| crystal | space group | case | method | remark | defect formation enthalpy with the Fermi energy at midgap [eV] |
|---|---|---|---|---|---|
| SrMgGe | Pnma | La on Sr's site, in the growth that favours it most | r²SCAN with HSE06 band edges | further charges may be stable | 0.11 |
| Ge7Si9 | Pm | vacancy on the Ge sublattice (VGe), Wyckoff position 1a at (0.63, 0, 0.63), chemical potentials most favourable to the defect | r²SCAN with HSE06 band edges | - | 3.31 |
| Ca2SnO4 | Pbam | interstitial H (H_{i}), in the growth environment that most promotes this defect | r²SCAN with HSE06 band edges | - | 0.56 |
| La4N2Se3 | C2/c | Zr on the La site (ZrLa), Wyckoff position 8f (0.16, 0.42, 0.57), at the chemical potential limit most favorable to the defect | r²SCAN+rVV10 with HSE06 band edges | further charges may be stable | 0.58 |
| ScWN3 | R3c | Mn on the Sc site (MnSc), in equilibrium with the host's decomposition products | r²SCAN with HSE06 band edges | - | 0.20 |
| TiFeRuSi | F-43m | As on the Si site (AsSi), in the growth environment that most promotes this defect | r²SCAN with HSE06 band edges | - | 1.64 |
| Hg2P2O7·2H2O | P-1 | vacancy on the O sublattice (VO), 2i site at (0.12, 0.17, 0.56), in equilibrium with the host's decomposition products | r²SCAN with HSE06 band edges | further charges may be stable | 1.35 |
| MgCN2 | R-3m | Al on the Mg site (AlMg), in the growth environment that most promotes this defect | r²SCAN with HSE06 band edges | - | 2.17 |
| InS | Pnnm | Br on the S site (BrS), in the growth environment that most promotes this defect | r²SCAN with HSE06 band edges | further charges may be stable | 0.21 |
| Cu4SnP10 | R3m | S on the P site (SP), 9b position, fractional coordinates 0.16, 0.84, 0.83, optimal growth conditions for forming the defect | r²SCAN with HSE06 band edges | - | 0.58 |
| AgP15 | P-1 | interstitial H (H_{i}), in the growth environment that most promotes this defect | r²SCAN+rVV10 with HSE06 band edges | - | 0.85 |
| alpha-PbO2-type MgF2 | - | Al on the Mg site (AlMg), in the growth environment that most promotes this defect | r²SCAN with HSE06 band edges | further charges may be stable | -1.50 |
| YP5O14 | C2/c | N on O's site, site 8f at 0.24 0.24 0.64, in the growth that favours it most | r²SCAN with HSE06 band edges | further charges may be stable | 0.75 |
| SnGeTe2 | R3m | In on the Sn site (InSn), in the growth environment that most promotes this defect | r²SCAN+rVV10 with HSE06 band edges | - | 0.27 |
| SrB2O4 | Pbcn | Sm on the Sr site (SmSr), in the growth environment that most promotes this defect | r²SCAN with HSE06 band edges | - | -0.37 |
| CdBeSe2 | Pna2_1 | F on the Se site (FSe), Wyckoff position 4a at (0.11, 0.15, 0.6), chemical potentials most favourable to the defect | r²SCAN with HSE06 band edges | - | 1.78 |
| MgZnSe2 | R3m | Fe on the Mg site (FeMg), in the growth environment that most promotes this defect | r²SCAN+rVV10 with HSE06 band edges | - | 0.33 |
| MgZnS2 | Pmc21 | Al on Mg's site, in the growth that favours it most | r²SCAN with HSE06 band edges | - | -0.49 |
| SrCa2O3 | P-3m1 | vacancy on the O sublattice (VO), 1b position, fractional coordinates 0, 0, 0.5, optimal growth conditions for forming the defect | r²SCAN with HSE06 band edges | further charges may be stable | -0.21 |
| Cu2ZnSiSe2S2 | C2 | vacancy on the Zn sublattice (VZn), in the growth environment that most promotes this defect | r²SCAN with HSE06 band edges | further charges may be stable | 0.48 |
| KAgHfTe2Se | P21/m | Nb on Hf's site, in the growth that favours it most | r²SCAN+rVV10 with HSE06 band edges | - | 0.49 |